InGaAsSb (space group #25) / PET-OMAD-S (machine-learned potential) / unit cell volume (8 atoms): 226.7 Å³
CsAuSe (space group #63) / MACE-MPA-0 (machine-learned potential) (remark: doubtful: it relaxed to a cell whose proportions differ from the given one's by over 8%) / unit cell volume: 465.9 Å³ / number of atoms in the cell: 12
CaSnTe2 (space group #12) / PBEsol / cell volume: 250.4 Å³ / number of formula units Z: 2
InGaAlAs3 (space group #8) / PET-OMAD-S (machine-learned potential) / unit-cell volume (Z = 2): 293.9 Å³ / volume per atom: 24.49 Å³
Ba3Nb2O2(PO4)4 (space group P-1) / r2SCAN / cell volume: 410.4 Å³ / number of atoms in the cell: 27
DyCuPb (space group #216) / PET-OMat-S (machine-learned potential) / cell volume V: 282.3 Å³ / number of atoms in the cell: 12
FeNi5 (space group #123) / MACE-MPA-0 (machine-learned potential) / unit-cell volume (6 atoms): 66.64 Å³
body-centered cubic K / PBE (remark: doubtful) / volume of the conventional unit cell (2 atoms): 143.7 Å³
Co2PtNi3 (space group Amm2) / EAM (force field) / volume of the unit cell (12 atoms): 136.6 Å³ / volume per atom: 11.38 Å³
HfTiSn (space group #107) / PET-OMat-S (machine-learned potential) / unit cell volume (6 atoms): 121.8 Å³
Zr4NbC3N2 (space group R-3m) / SevenNet-0 (machine-learned potential) / volume of the conventional unit cell (hexagonal axes): 373.5 Å³ / number of formula units Z: 3
ScGaB2O6 (space group #148) / r2SCAN / unit-cell volume (hexagonal axes): 279.9 Å³ / number of atoms in the cell: 30